Computed values

At the r2SCAN+D4, from the Fermi surface level, YHf (P4/nmm) shows a directionally averaged Drude plasma energy of 3.41 eV.

According to r2SCAN, from the Fermi surface, rhombohedral Ti3VRu (R3m, No. 160) has a directionally averaged Drude plasma energy of 2.58 eV.

At the r2SCAN+rVV10, from the Fermi surface level, orthorhombic Sc5Sb4Te (Immm, No. 71) shows a directionally averaged Drude plasma energy of 3.03 eV.

According to r2SCAN, from the Fermi surface, orthorhombic Cu3AlTe4 (Pmn21, No. 31) has a directionally averaged Drude plasma energy of 2.93 eV.